First-principles data

| compound | symmetry | system | method | remark | result |
|---|---|---|---|---|---|
| cubic ZrRu2 | Fd-3m | - | DFT (r2SCAN) | - | states at the Fermi level 1.17 per eV per atom |
| CaPd2As | Pnma | - | DFT (r2SCAN) | - | resistivity times mean free path along worst axis 48.9 ×10⁻¹⁶ Ω m² |
| cubic Ca3Zn3Te2O12 | Ia-3d | point defect v_Ca, in the growth that favours it most | r2SCAN with HSE06 band edges | - | formation energy with Fermi level in mid gap 2.87 eV |
| Hf2ZrPt4Sb4 | I-42m | interstitial H | r2SCAN with HSE06 band edges | - | transition level above valence band (+1/-1) 0.98 eV; transition level below conduction band (+1/-1) 0.48 eV |
| cubic NbNiCo4 | F-43m | on the lattice of NbRhCo4 | LDA (VWN) | - | density of states within about 0.2 eV of the Fermi level 1.836 states/eV per atom; spin polarisation near the Fermi level -66.24 %; largest spin moment on one atom 0.959 μB |
| monoclinic K2UHfN4 | P2/m | - | DFT (r2SCAN) | - | field gradient Vzz (U) 69.6 ×10²¹ V/m²; field gradient's asymmetry (U) 0.36; field gradient Vzz (Hf) 19.0 ×10²¹ V/m²; field gradient's asymmetry (Hf) 0.74; quadrupole coupling size (Hf) 1548 MHz; highest NQR line (Hf) 312 MHz |
| trigonal Li2Nb2SeS3 | P3m1 | - | DFT (r2SCAN) | - | rms displacement at 298 K (S, c) 0.069 Å; rms displacement at 298 K (S, perpendicular to c) 0.073 Å |
| CdSn2As2 | R-3m | (0001) surface, ending in Sn over As | r2SCAN+rVV10 | - | tensile surface stress averaged over directions 1.2 N/m |
| YMnNi2 | R-3m | - | DFT (r2SCAN) | - | absorption of a small sphere in water (400 to 700 nm) 16 μm²/μm³; absorption of a small sphere in water (700 to 1350 nm) 4.6 μm²/μm³ |
| rhombohedral ZnPtF6 | R-3 | at 600 K | DFT (r2SCAN) | - | median free path (heat carriers) 10 nm; median speed (heat carriers) 2.5 km/s; median lifetime (heat carriers) 4.0 ps |
| triclinic C12H10Ho2O16 | P-1 | - | r2SCAN+rVV10 | 4f levels left out | energy above hull 83 meV/atom; density 3.16 g/cm³ |
| tetragonal Cr3N2 | I4/mmm | - | DFT (r2SCAN) | - | absorption of a small sphere in water (400 to 700 nm) 14 μm²/μm³; absorption of a small sphere in water (700 to 1350 nm) 5.2 μm²/μm³ |